According to r2SCAN, Al3BN2P2 (P-4m2, No. 115) (remark: doubtful) has a m_e* of 0.37 m₀.
At the r2SCAN level, rock-salt SrS (Fm-3m) shows a m_e* of 0.42 m₀.
According to PBE, LiF (Fm-3m, No. 225) (biaxially strained by +1% in the (111) plane) has a m_e* of 0.84 m₀.
At the LDA level, BaSb2O6 (P-31m, No. 162) shows a m_e* of 0.42 m₀.